Simulation summary

As3La8SbTe4 (space group R-3m) was studied in r²SCAN+rVV10, where its DOS(EF) (with SOC) equals 0.41 per eV per atom.
Within DFT-r2SCAN, Ga3IrPd2Zn3 (space group P-62m) is found to have a DOS(EF) (with SOC) of 0.27 per eV per atom.
Ca3Hf3N8Ta (space group R-3m) was studied in DFT-r2SCAN, where its DOS(EF) (with SOC) equals 0.23 per eV per atom and its binding energy per atom relative to free atoms (SOC included) equals 6.25 eV atom⁻¹.
Ag4Pd5Pt (space group P4/mmm) was studied in DFT-r2SCAN, where its DOS(EF) (with SOC) equals 0.64 per eV per atom.
Cs3In2PuBr9 (space group C2/m) was studied in r²SCAN+rVV10, where its DOS(EF) (with SOC) equals 0.21 per eV per atom.
Chevrel-phase Mo6S8U was studied in DFT-r2SCAN, where its DOS(EF) (with SOC) equals 0.43 per eV per atom.
Within DFT-r2SCAN, Al3Hf5Zr (space group P63/mcm) is found to have a DOS(EF) (with SOC) of 0.80 per eV per atom and a binding energy per atom relative to free atoms (SOC included) of 5.49 eV atom⁻¹.
Y2Al2Sn (space group P4/mbm) was studied in DFT-r2SCAN, where its DOS(EF) (with SOC) equals 0.32 per eV per atom.
Pt5V4Zn (space group P4/mmm) was studied in DFT-r2SCAN, where its DOS(EF) (with SOC) equals 0.62 per eV per atom and its binding energy per atom relative to free atoms (SOC included) equals 5.20 eV atom⁻¹.
Within DFT-r2SCAN, Au2Ca3Ge3 (space group Cmcm) is found to have a DOS(EF) (with SOC) of 0.34 per eV per atom.
Within DFT-r2SCAN, CuInPtRh (space group F-43m) is found to have a DOS(EF) (with SOC) of 0.25 per eV per atom.
Within DFT-r2SCAN, Co4SnZr (space group F-43m) is found to have a DOS(EF) (with SOC) of 1.09 per eV per atom.
OSc3Sn (space group Pm-3m) was studied in DFT-r2SCAN, where its DOS(EF) (with SOC) equals 1.03 per eV per atom.
Nb8Pt2Ta3 (space group P-1) was studied in DFT-r2SCAN, where its DOS(EF) (with SOC) equals 0.77 per eV per atom and its binding energy per atom relative to free atoms (SOC included) equals 6.67 eV atom⁻¹.
Within r²SCAN+rVV10, In3Te8Y3Zr (space group R-3m) is found to have a DOS(EF) (with SOC) of 0.08 per eV per atom.
Within DFT-r2SCAN, Ca2Au12Zn5 (space group R-3m) is found to have a DOS(EF) (with SOC) of 0.34 per eV per atom.
Within DFT-r2SCAN, Hf2Pd9Zr (space group P4/mmm) is found to have a DOS(EF) (with SOC) of 0.17 per eV per atom.
Within DFT-r2SCAN, Y4C2TeS (space group P-6m2) is found to have a DOS(EF) (with SOC) of 0.12 per eV per atom.
Within DFT-r2SCAN, ordered Hf0.5Zr1.5Sb (space group P-4m2) is found to have a DOS(EF) (with SOC) of 0.59 per eV per atom.
Within DFT-r2SCAN, Mg5WRh6 (space group Immm) is found to have a DOS(EF) (with SOC) of 0.35 per eV per atom and a binding energy per atom relative to free atoms (SOC included) of 4.48 eV atom⁻¹.
Within DFT-r2SCAN, NbSnZr2 (space group P4/mmm) is found to have a DOS(EF) (with SOC) of 0.72 per eV per atom.
Within DFT-r2SCAN, Hf3Pt2Zr2 (space group C2/m) is found to have a DOS(EF) (with SOC) of 0.77 per eV per atom and a binding energy per atom relative to free atoms (SOC included) of 6.33 eV atom⁻¹.
Within DFT-r2SCAN, Cr6PtRh5 (space group Immm) is found to have a DOS(EF) (with SOC) of 1.02 per eV per atom and a binding energy per atom relative to free atoms (SOC included) of 4.57 eV atom⁻¹.
Pd2Sn (space group Pnma) was studied in DFT-r2SCAN, where its DOS(EF) (with SOC) equals 0.36 per eV per atom.
Within DFT-r2SCAN, AgAl5PtSr (space group Imm2) is found to have a DOS(EF) (with SOC) of 0.26 per eV per atom.
Ca3Mg2Sn4 (space group C2/m) was studied in DFT-r2SCAN, where its DOS(EF) (with SOC) equals 0.21 per eV per atom.
Within DFT-r2SCAN, NiPdRhSn (space group I-4m2) is found to have a DOS(EF) (with SOC) of 0.65 per eV per atom.
Within DFT-r2SCAN, Np (space group Pnma) is found to have a DOS(EF) (with SOC) of 2.15 per eV per atom.
Within DFT-r2SCAN, ordered Hf0.5Zr0.5B2 (space group P6/mmm) is found to have a DOS(EF) (with SOC) of 0.09 per eV per atom and a binding energy per atom relative to free atoms (SOC included) of 7.13 eV atom⁻¹.
Within DFT-r2SCAN, AuCu2Hf (space group Pmmn) is found to have a DOS(EF) (with SOC) of 0.49 per eV per atom.
Ta2Al4C5 (space group R-3m) was studied in DFT-r2SCAN, where its DOS(EF) (with SOC) equals 0.13 per eV per atom and its binding energy per atom relative to free atoms (SOC included) equals 6.48 eV atom⁻¹.
CTa2Te2 (space group P-3m1) was studied in r²SCAN+rVV10, where its DOS(EF) (with SOC) equals 0.18 per eV per atom.